Computed values

Task: estimate the DFT-r2SCAN result for rock salt potassium fluoride.
Answer: cell volume 150.3 Å³ and number of atoms in the cell 8

Task: estimate the r²SCAN+rVV10 result for Bi₃NaO₈ in Cmmm.
Answer: volume of the conventional unit cell (Z = 2) 324.7 Å³

Q: What does DFT (LDA) give for Hg₂Zn₃Te₅ in R3m?
A: The cell volume V (hexagonal axes) is 896.6 Å³, the number of formula units Z is 3 and the volume per atom is 29.89 Å³.

Task: estimate the r²SCAN+rVV10 result for Hg₂Rb₃Br₅Cl₂ in I4/mmm.
Answer: unit cell volume 821.3 Å³ and number of atoms in the cell 24

Task: estimate the r²SCAN+rVV10 result for GaBeSiP₃ in C2.
Answer: unit cell volume (Z = 24) 2547 Å³

Task: estimate the DFT-r2SCAN result for W₂Cd₃N₆ in I4/mmm.
Answer: volume of the conventional unit cell 291.4 Å³ and number of atoms in the cell 22

Task: estimate the r²SCAN+rVV10 result for BiSn4Te7 in P-3m1.
Answer: volume of the unit cell (12 atoms) 389.3 Å³ and volume per atom 32.44 Å³

Q: What does DFT (LDA) give for C4Cl6 in C2/m (remark: doubtful: it relaxed to a cell whose proportions differ from the given one's by over 8%)?
A: The conventional cell volume (Z = 2) is 402.4 Å³.

Task: estimate the SevenNet-l3i5 (machine-learned potential) result for OsNbLi₂S₆ in R3̄.
Answer: unit cell volume (hexagonal axes) 535.7 Å³ and number of formula units Z 3

Q: What does DFT-PBE give for cubic cadmium fluoride?
A: The unit cell volume (Z = 4) is 165.6 Å³.

Q: What does r²SCAN+rVV10 give for MnAg₂SiSe₄ in I4̄2m?
A: The unit cell volume is 391.0 Å³ and the number of formula units Z is 2.

Task: estimate the DFT (LDA) result for SnSi3 in P-4m2.
Answer: volume of the conventional unit cell 90.88 Å³, number of atoms in the cell 4 and volume per atom 22.72 Å³